DFT results

Formula & Symmetry & Case & Theory & Remark & Result \\
\hline
Mo3 S8 W1 & P6̄m2, #187 & electrons as charge carriers & r²SCAN+SOC & The undoped crystal's own electrons and holes change the coefficient by 10 μV/K or more up to 10¹⁸ per cm³ at 900 K, and the second set's often at heavier doping and lower temperature too. Those values hang on the gap, and on giving electrons and holes the same relaxation time. r2SCAN usually makes a gap too narrow & 300 K Seebeck coefficient when doped to 1e+18 carriers per cubic centimeter -642 uV/K; 300 K Seebeck coefficient when doped to 1e+19 carriers per cubic centimeter -444 uV/K; 300 K Seebeck coefficient when doped to 1e+20 carriers per cubic centimeter -248 uV/K; 300 K Seebeck coefficient when doped to 1e+21 carriers per cubic centimeter -78 uV/K \\
cubic PbTiO3 & Pm-3m & holes & r²SCAN+SOC & - & 300 K Seebeck coefficient when doped to 1e+18 carriers per cubic centimeter 503 uV/K; 300 K Seebeck coefficient when doped to 1e+19 carriers per cubic centimeter 307 uV/K; 300 K Seebeck coefficient when doped to 1e+20 carriers per cubic centimeter 131 uV/K; 300 K Seebeck coefficient when doped to 1e+21 carriers per cubic centimeter 36 uV/K \\
Ba1 O6 Sn1 Sr1 Zr1 & F4̄3m, #216 & electrons as charge carriers & HSE06+SOC & - & 300 K Seebeck coefficient when doped to 1e+21 carriers per cubic centimeter -63 uV/K \\
F4 Ga1 Sn1 & C2/m, #12 & p-type transport & r²SCAN+SOC & - & 300 K Seebeck coefficient when doped to 1e+18 carriers per cubic centimeter 739 uV/K; 300 K Seebeck coefficient when doped to 1e+19 carriers per cubic centimeter 541 uV/K; 300 K Seebeck coefficient when doped to 1e+20 carriers per cubic centimeter 341 uV/K; 300 K Seebeck coefficient when doped to 1e+21 carriers per cubic centimeter 135 uV/K \\
Cs2NaErF6 & Fm-3m & holes & HSE & The holes are so heavy that they may hop rather than move in bands, which the calculation assumes & 300 K Seebeck coefficient when doped to 1e+18 carriers per cubic centimeter 890 uV/K; 300 K Seebeck coefficient when doped to 1e+19 carriers per cubic centimeter 691 uV/K; 300 K Seebeck coefficient when doped to 1e+20 carriers per cubic centimeter 493 uV/K; 300 K Seebeck coefficient when doped to 1e+21 carriers per cubic centimeter 296 uV/K \\
S2 Se2 Si1 Sr2 & P2₁/m, #11 & electrons as charge carriers & HSE06+SOC & - & 300 K Seebeck coefficient when doped to 1e+18 carriers per cubic centimeter -492 uV/K; 300 K Seebeck coefficient when doped to 1e+19 carriers per cubic centimeter -296 uV/K; 300 K Seebeck coefficient when doped to 1e+20 carriers per cubic centimeter -119 uV/K; 300 K Seebeck coefficient when doped to 1e+21 carriers per cubic centimeter -46 uV/K \\
Mo2 O7 Zn1 & P2₁, #4 & electrons as charge carriers & HSE06+SOC & - & 300 K Seebeck coefficient when doped to 1e+18 carriers per cubic centimeter -726 uV/K; 300 K Seebeck coefficient when doped to 1e+19 carriers per cubic centimeter -528 uV/K; 300 K Seebeck coefficient when doped to 1e+20 carriers per cubic centimeter -331 uV/K; 300 K Seebeck coefficient when doped to 1e+21 carriers per cubic centimeter -144 uV/K \\
Al2 Cu2 Se1 Te3 & C2, #5 & p-type transport & r²SCAN+SOC & - & 300 K Seebeck coefficient when doped to 1e+18 carriers per cubic centimeter 432 uV/K; 300 K Seebeck coefficient when doped to 1e+19 carriers per cubic centimeter 248 uV/K; 300 K Seebeck coefficient when doped to 1e+20 carriers per cubic centimeter 120 uV/K; 300 K Seebeck coefficient when doped to 1e+21 carriers per cubic centimeter 49 uV/K \\
Al1 Ge1 Na1 & P4/nmm, #129 & p-type transport & HSE06+SOC & - & 300 K Seebeck coefficient when doped to 1e+18 carriers per cubic centimeter 31 uV/K; 300 K Seebeck coefficient when doped to 1e+19 carriers per cubic centimeter 32 uV/K; 300 K Seebeck coefficient when doped to 1e+20 carriers per cubic centimeter 41 uV/K; 300 K Seebeck coefficient when doped to 1e+21 carriers per cubic centimeter 33 uV/K \\
GaAlSbAs & R3m & electrons & r²SCAN+SOC & The undoped crystal's own electrons and holes change the coefficient by 10 μV/K or more up to 10¹⁹ per cm³ at 300 K, up to 10¹⁹ at 600 K and up to 10¹⁹ at 900 K, and the second set's often at heavier doping and lower temperature too. Those values hang on the gap, and on giving electrons and holes the same relaxation time. r2SCAN usually makes a gap too narrow. HSE06 gives these bands a gap of 0.04 eV; Its coefficient falls faster with doping than any band allows, so the sums have failed & 300 K Seebeck coefficient when doped to 1e+18 carriers per cubic centimeter -49 uV/K; 300 K Seebeck coefficient when doped to 1e+19 carriers per cubic centimeter -104 uV/K; 300 K Seebeck coefficient when doped to 1e+20 carriers per cubic centimeter -27 uV/K \\
Ni1 P1 Rh1 & P4/nmm, #129 & electrons as charge carriers & r²SCAN+SOC & The undoped crystal's own electrons and holes change the coefficient by 10 μV/K or more up to 10²¹ per cm³ at 300 K, up to 10²¹ at 600 K and up to 10²¹ at 900 K, and the second set's often at heavier doping and lower temperature too. Those values hang on the overlap, and on giving electrons and holes the same relaxation time. r2SCAN can close a real gap & 300 K Seebeck coefficient when doped to 1e+18 carriers per cubic centimeter -6 uV/K; 300 K Seebeck coefficient when doped to 1e+19 carriers per cubic centimeter -6 uV/K; 300 K Seebeck coefficient when doped to 1e+20 carriers per cubic centimeter -6 uV/K; 300 K Seebeck coefficient when doped to 1e+21 carriers per cubic centimeter -5 uV/K \\
Hg1 Se4 Sn1 Tl2 & I4̄2m, #121 & p-type transport & HSE06+SOC & - & 300 K Seebeck coefficient when doped to 1e+18 carriers per cubic centimeter 410 uV/K; 300 K Seebeck coefficient when doped to 1e+19 carriers per cubic centimeter 219 uV/K; 300 K Seebeck coefficient when doped to 1e+20 carriers per cubic centimeter 71 uV/K \\